Calculated properties

Q: What does HSE06 give for La on Zr's site next to Y on Zr's site in HfZrO4 [Pc] (an ordered alloy) (remark: the host may rearrange around La_Zr–Y_Zr(+2); the host may rearrange around La_Zr(+2))?
A: The binding energy (La_Zr (q = +2) + Y_Zr (q = 0) ⇌ (La_Zr–Y_Zr) (q = +2), positive means attraction) is 0.81 eV.